First-principles data

At the r2SCAN+rVV10 level, SrZn3Sb3 (P63/m) shows an unscreened Drude plasma energy of 2.32 eV, a lowest unscreened intraband plasma energy over electric-field directions of 2.06 eV, a ħω of the lowest plasmon of 12.38 eV, a total solar absorptance of an opaque surface of 64 %, a daylight transmission at 10 nm thickness of 51 % and a width of the hyperbolic frequency range of 0.00 eV.
According to r²SCAN, Sc4P3S (Cmmm) has an unscreened Drude plasma energy of 4.10 eV, a ħω of the lowest plasmon of 18.18 eV, a total solar absorptance of an opaque surface of 61 %, a daylight transmission at 10 nm thickness of 41 %, a width of the hyperbolic frequency range of 0.00 eV and an average interband contribution to Im(ε) in the 800–2500 nm range of 2.8.